Within r2SCAN and r2SCAN+rVV10, Mg$_3$Se$_2$S [Cc] (remark: signs depend on the cell's orientation) is found to have an ionic contribution to the Pockels coefficient r$_{21}$ of -0.56 pm/V, an ionic contribution to the Pockels coefficient r$_{33}$ of -0.77 pm/V, an ionic contribution to the Pockels coefficient r$_{62}$ of -0.55 pm/V, an ionic contribution to the Pockels coefficient r$_{11}$ of 0.54 pm/V, an ionic contribution to the Pockels coefficient r$_{13}$ of 0.39 pm/V and an ionic contribution to the Pockels coefficient r$_{23}$ of 0.39 pm/V.
Te2SO7 [Pmn21] was studied in r2SCAN and r2SCAN+rVV10 (remark: signs depend on the cell's orientation), where its ionic contribution to the Pockels coefficient r$_{33}$ equals -9.25 pm/V, its ionic contribution to the Pockels coefficient r$_{23}$ equals -5.60 pm/V, its ionic contribution to the Pockels coefficient r$_{13}$ equals -4.81 pm/V, its ionic contribution to the Pockels coefficient r$_{42}$ equals -2.19 pm/V and its ionic contribution to the Pockels coefficient r$_{51}$ equals 0.77 pm/V.
Al4B6O15 [R3] was studied in DFT-r2SCAN (remark: signs depend on the cell's orientation), where its ionic contribution to the Pockels coefficient r$_{33}$ equals -0.29 pm/V, its ionic contribution to the Pockels coefficient r$_{13}$ equals 0.32 pm/V, its ionic contribution to the Pockels coefficient r$_{51}$ equals 0.26 pm/V, its ionic contribution to the Pockels coefficient r$_{11}$ equals 0.19 pm/V, its ionic contribution to the Pockels coefficient r$_{22}$ equals -0.11 pm/V and its ionic contribution to the Pockels coefficient r$_{41}$ equals 0.04 pm/V.
alpha-Pb$_3$V$_2$O$_8$ was studied in DFT-r2SCAN (remark: signs depend on the cell's orientation), where its ionic contribution to the Pockels coefficient r$_{61}$ equals -4.68 pm/V, its ionic contribution to the Pockels coefficient r$_{12}$ equals -4.00 pm/V, its ionic contribution to the Pockels coefficient r$_{22}$ equals 2.63 pm/V, its ionic contribution to the Pockels coefficient r$_{41}$ equals 2.91 pm/V, its ionic contribution to the Pockels coefficient r$_{52}$ equals 2.02 pm/V and its ionic contribution to the Pockels coefficient r$_{43}$ equals -2.22 pm/V.